DFT results

According to r2SCAN with HSE06 band edges, a Zr_La center in perovskite lanthanum lutetium oxide (at the allowed chemical potentials that minimize its formation energy) has a defect formation energy of the +1 charge state for E_F at the valence band edge of -2.75 eV, a defect formation energy of the 0 charge state for E_F at the valence band edge of 2.04 eV, a defect formation energy of the -2 charge state for E_F at the valence band edge of 12.29 eV and a defect formation energy of the -3 charge state for E_F at the valence band edge of 17.88 eV.